{"compound": "monoclinic HfO2", "space_group": "P21/c", "system": "hafnium-site barium", "method": "r2SCAN", "metastable transition level above valence band (-1/-2) [eV]": 0.88}
{"compound": "monoclinic Ga2O3", "system": "gallium-site calcium neighboring oxygen-site nitrogen", "method": "HSE06", "metastable transition level above valence band (+3/+2) [eV]": 1.24, "metastable transition level below conduction band (+3/+2) [eV]": 2.94, "metastable transition level above valence band (0/-1) [eV]": 2.20, "metastable transition level below conduction band (0/-1) [eV]": 1.99}
{"compound": "HfZrO4", "space_group": "Pc", "system": "hafnium-site gallium neighboring hafnium-site tantalum, an ordered alloy", "method": "HSE06", "metastable transition level above valence band (-2/-3) [eV]": 5.27, "metastable transition level below conduction band (-2/-3) [eV]": 0.31}
{"compound": "α-Al2O3", "space_group": "R-3c", "system": "F on O's site next to interstitial O", "method": "HSE06", "remark": "F_O–O_i(0) has rearranged away from the named sites; F_O–O_i(-1) has rearranged away from the named sites", "metastable transition level above valence band (0/-1) [eV]": 2.05, "metastable transition level below conduction band (0/-1) [eV]": 6.06}